crystal, theory, work of separation [J/m²], shortest distance across [Å], interface dipole [eV]
Y3TaO7(100) with an AlNbO4(110) overlayer, r2SCAN+rVV10, 1.24, 1.90, 1.47